DFT results

beta-TaON (P21/c) by r²SCAN+rVV10 => unit-cell volume 127.3 Å³, number of atoms in the cell 12